Calculated properties

[r²SCAN] Ag1 Cr1 S4 Zr1 in No. 10, at 300 kelvin: median free path (heat carriers) = 3.0 nm, median speed (heat carriers) = 2.4 km/s, median lifetime (heat carriers) = 1.3 ps
[r²SCAN with HSE06 band edges] chalcopyrite BeGeP2, Ge(i) (remark: further charges may be stable): zero phonon line (electron capture at charge +1) = 0.96 eV, relaxation energy (electron capture at charge +1) = 0.43 eV, emission peak if radiative (electron capture at charge +1) = 0.54 eV, emission width at 300 K (electron capture at charge +1) = 0.35 eV
[r²SCAN+rVV10] La1 Na1 Se2 in No. 166: nearest neighbours (La–Se) = 3.01 Å, nearest neighbours (Na–Se) = 3.07 Å
[r²SCAN+U] Ba2Mo3O10 in C2/m: bulk modulus = 104 GPa